Within a learned potential, at 300 K with vibrations, on a structure that the potential relaxed and DFT didn't, orthorhombic strontium hafnium oxide (SrHfO$_3$) [Pnma] is found to have a finite-temperature volume V at 300 K (MLIP, vibrations included) of 13.68 A^3/atom.